Formula	Space group	Theory	ΔHf [eV atom⁻¹]
Ca2Rh2Sn	Immm	DFT (r2SCAN)	-0.63